CsLiGa₂Te₂S₂ (P1̄, No. 2) | r²SCAN+rVV10 | conventional cell volume 467.8 Å³ | number of formula units Z 2 | volume per atom 29.24 Å³
Mg2NH (Fd-3m) | PET-MAD-S 1.6 (machine-learned potential) | unit-cell volume 701.7 Å³ | number of atoms in the cell 64 | volume per atom 10.96 Å³